DFT results

Calculations on cubic Sc₂AlIn (Fm3̄m, No. 225) with PET-OMat-S (machine-learned potential) yield a cell volume (16 atoms) of 336.2 Å³.

With EAM (force field), we obtain for orthorhombic Ti₂Ag₃ (Cmcm, No. 63) a cell volume (20 atoms) of 352.3 Å³.

With DFT-PBE, we obtain for trigonal Li₂MnO₂ (P3̄m1, No. 164) a cell volume (5 atoms) of 46.70 Å³.

With DFT (r2SCAN), we obtain for OsSi (Pm-3m) a cell volume of 25.29 Å³ and a number of formula units Z of 1.